Simulation summary

compound & symmetry & case & method & logarithmic mean energy of the phonons that couple in r2SCAN, with any correction for spin-orbit coupling [meV] & London penetration depth without defects in r2SCAN, with any correction for spin-orbit coupling [nm] & coherence length without defects in r2SCAN, with any correction for spin-orbit coupling [nm] & spread of the superconducting gap over the Fermi surface in r2SCAN, with any correction for spin-orbit coupling [%] & product of λ and the phonons' mean square energy in r2SCAN, with any correction for spin-orbit coupling [meV²] \\
\hline
La$_{3}$Rh$_{9}$SiB$_{5}$ & P$\bar{6}$m2 & spin-orbit: if heavy & r2SCAN meta-GGA & 16.6 & 54 & 499 & 58 & 357 \\